Computed values

Slack's formula on r2SCAN+rVV10's elastic constants run on CsRbCdSnTe4 [Fdd2] finished: lattice thermal conductivity at 300 K by Slack's formula = 0.2 W/(m K)